At the SevenNet-l3i5 (machine-learned potential) level, tetragonal BaCuSnSe4 (space group No. 107) shows a unit cell volume of 389.7 Å³, a number of atoms in the cell of 14 and a volume per atom of 27.84 Å³.
At the DFT-PBEsol level, orthorhombic Nb2Ga3Si (space group No. 70) shows a cell volume (Z = 8) of 750.6 Å³ and a volume per atom of 15.64 Å³.
At the DFT-PBEsol level, orthorhombic LaAu (space group No. 63) shows a conventional cell volume of 212.5 Å³ and a number of formula units Z of 4.
At the DFT-PBEsol level, Cu8SnGe (space group P422) shows a conventional cell volume of 139.7 Å³ and a number of formula units Z of 1.
At the DFT-PBEsol level, tetragonal TiO2 (space group No. 141) shows a volume of the unit cell of 291.1 Å³ and a number of atoms in the cell of 12.
According to r2SCAN+U, orthorhombic CeCoFe2O6 (space group No. 34) has a cell volume V of 240.4 Å³, a number of atoms in the cell of 20 and a volume per atom of 12.02 Å³.
At the DFT-r2SCAN level, rock-salt YbO shows a volume of the unit cell (Z = 4) of 108.6 Å³.
According to DFT-PBEsol, orthorhombic KCuS (space group No. 62) has a unit cell volume of 344.6 Å³ and a number of formula units Z of 4.
At the DFT-PBE level, monoclinic LuScTa2O8 (space group No. 3) shows a cell volume V of 146.7 Å³ and a number of formula units Z of 1.
According to optB86b-vdW, c-Si has a unit cell volume of 162.3 Å³ and a number of atoms in the cell of 8.
At the DFT-r2SCAN level, rhombohedral KCoPt3O8 (space group No. 166) shows a unit cell volume (hexagonal axes) of 603.3 Å³, a number of atoms in the cell of 39 and a volume per atom of 15.47 Å³.
At the r2SCAN+rVV10 level, orthorhombic LiFeF4 (space group No. 65) shows a cell volume V of 127.0 Å³ and a number of formula units Z of 2.
At the SevenNet-0 (machine-learned potential) level, tetragonal Nd2MnO4 (space group No. 139) (remark: doubtful: it relaxed to a cell whose proportions differ from the given one's by over 8%) shows a unit cell volume of 202.4 Å³, a number of formula units Z of 2 and a volume per atom of 14.46 Å³.
At the DFT-r2SCAN level, tetragonal TiNb7 (space group No. 139) shows a unit cell volume of 286.4 Å³, a number of formula units Z of 2 and a volume per atom of 17.90 Å³.
According to DFT-r2SCAN, LaPtNiZn (space group R3m) has a unit cell volume (hexagonal axes) of 234.6 Å³ and a number of formula units Z of 3.
At the PET-OMat-S (machine-learned potential) level, VPt5Ag2 (space group I4/mmm) shows a cell volume (16 atoms) of 252.2 Å³.
According to DFT-r2SCAN, tetragonal CrMn5Co2 (space group No. 139) has a volume of the conventional unit cell of 204.8 Å³ and a number of formula units Z of 2.
According to DFT-r2SCAN, monoclinic TlNi3O6 (space group No. 12) has a volume of the conventional unit cell of 265.8 Å³ and a number of formula units Z of 2.
According to DFT-r2SCAN, orthorhombic Ti3Ir2ZnGaAl2 (space group No. 38) has a unit cell volume (Z = 2) of 271.5 Å³.
According to r2SCAN+SOC, tetragonal Sn8CSi (space group No. 82) has a cell volume of 576.5 Å³, a number of formula units Z of 2 and a volume per atom of 28.82 Å³.
According to AM05, 2H-SiGe has a volume of the conventional unit cell of 85.92 Å³ and a number of formula units Z of 2.
According to rev-vdW-DF2, trigonal ScGe2SbTe5 (space group No. 156) has a volume of the conventional unit cell of 262.4 Å³ and a number of formula units Z of 1.
At the r2SCAN+rVV10 level, orthorhombic VNBr2 (space group No. 59) shows a volume of the conventional unit cell of 427.0 Å³ and a number of formula units Z of 4.
According to DFT-PBEsol, orthorhombic In3AlP2N2 (space group No. 35) has a cell volume V of 296.4 Å³, a number of formula units Z of 2 and a volume per atom of 18.53 Å³.
According to DFT-r2SCAN, cubic PbAuSe (space group No. 198) has a unit cell volume (Z = 4) of 300.2 Å³.
According to r2SCAN+rVV10, Ag2HgGeSe4 (space group I-42m) has a cell volume of 417.9 Å³ and a number of formula units Z of 2.
At the DFT (LDA) level, cubic V6AlSn (space group No. 200) (remark: doubtful) shows a unit cell volume of 110.0 Å³, a number of formula units Z of 1 and a volume per atom of 13.74 Å³.
At the MACE-MPA-0 (machine-learned potential) level, tetragonal Co2PdPt5 (space group No. 139) shows a cell volume (16 atoms) of 234.4 Å³.
According to DFT (LDA), α2-Ti3Al has a cell volume of 124.8 Å³ and a number of atoms in the cell of 8.
At the DFT-HSE06 level, triclinic Zn3HgW2O8 (space group No. 1) shows a conventional cell volume (14 atoms) of 199.5 Å³.
At the DFT-PBEsol level, hexagonal PtNi3Si2 (space group No. 187) shows a cell volume (Z = 1) of 70.75 Å³.
According to PET-OMAD-S (machine-learned potential), Ca5ZnPb3 (space group P63/mcm) has a unit cell volume (Z = 2) of 517.6 Å³.